Computed values

PET-OMat-S (machine-learned potential) gives MgZn5S4Se2 (P3m1) a lowest optical phonon at the zone centre (negative if imaginary) of 32.71 cm⁻¹, a mean lattice thermal conductivity at 300 K of 10.32 W/(m K), a lattice thermal conductivity across the c axis at 300 K of 11.47 W/(m K), a lattice thermal conductivity along the c axis at 300 K of 8.013 W/(m K) and a mean lattice thermal conductivity at 300 K with a single isotope of each element of 10.76 W/(m K).